Nb2 W3 (#139)
functional: PET-OMAD-S (machine-learned potential)
cell volume V: 163.7 Å³
number of formula units Z: 2

Ba1 Ni2 O8 P2 (#148)
functional: r²SCAN+U
volume of the conventional unit cell (hexagonal axes, 39 atoms): 468.0 Å³

Ga3 Pd4 Sn1 (#146)
functional: MACE-MPA-0 (machine-learned potential)
unit cell volume (hexagonal axes): 387.0 Å³
number of formula units Z: 3

Rb2PdBr4Cl2 (I4/mmm)
functional: PBEsol
unit cell volume: 526.1 Å³
number of atoms in the cell: 18
volume per atom: 29.23 Å³

GeSb2Te4 (R3m)
functional: LDA
unit-cell volume (hexagonal axes, Z = 3): 625.5 Å³

C2 Cr1 V2 (#36)
functional: r²SCAN
unit cell volume (Z = 4): 189.0 Å³

Cd1 F6 Sn1 (#149)
functional: PBEsol+D3(BJ)
cell volume V (8 atoms): 113.6 Å³

Nd2BiO2 (I4/mmm)
functional: r²SCAN+rVV10
cell volume V: 221.5 Å³
number of atoms in the cell: 10

La3In7 (Cmmm)
functional: r²SCAN
unit cell volume: 554.6 Å³
number of formula units Z: 2

La3 Ru1 Zn2 (#123)
functional: PBEsol
conventional cell volume (Z = 1): 144.1 Å³

CuPt-ordered InGaAs2 (R3m)
functional: PET-OMAD-S (machine-learned potential)
cell volume (hexagonal axes): 306.2 Å³
number of formula units Z: 3

Br9 Ca1 Cs3 In2 (#164)
functional: r²SCAN+rVV10
unit-cell volume (Z = 1): 541.8 Å³

Hg1 S1 Se1 Zn1 (#156)
functional: PBEsol
unit-cell volume: 191.4 Å³
number of atoms in the cell: 8

fcc Li
functional: r²SCAN+rVV10
volume of the conventional unit cell (4 atoms): 81.47 Å³

Co34 Ga33 Lu3 (#83)
functional: r²SCAN
unit cell volume (Z = 1): 854.0 Å³

Cd1 In4 S1 Sb4 (#160)
functional: PBEsol
cell volume V (hexagonal axes, Z = 3): 982.9 Å³

Tl2In3Cl2Br3 (Cm)
functional: PET-MAD-S 1.6 (machine-learned potential)
cell volume V (Z = 2): 696.5 Å³
volume per atom: 34.83 Å³

Al1 Be3 C3 Sc1 (#11)
functional: r²SCAN
cell volume V (Z = 2): 145.0 Å³
volume per atom: 9.060 Å³

CaMg2Sb2 (P-3m1)
functional: r²SCAN
unit-cell volume (5 atoms): 142.6 Å³
volume per atom: 28.53 Å³

Ag1 In1 Sn8 (#21)
functional: HSE06
volume of the conventional unit cell: 536.8 Å³
number of atoms in the cell: 20

Ag2 Cl6 In1 Na1 (#146)
functional: WC
conventional cell volume (hexagonal axes): 707.8 Å³
number of atoms in the cell: 30
volume per atom: 23.59 Å³

As1 Ga1
functional: GFN1-xTB (tight binding)
unit cell volume: 192.7 Å³
number of formula units Z: 4

D023 ZrAl3 (I4/mmm)
functional: EAM (force field)
volume of the unit cell: 295.5 Å³
number of atoms in the cell: 16

C12H9AgN4O3 (#2)
functional: r²SCAN+rVV10
conventional cell volume (58 atoms): 581.2 Å³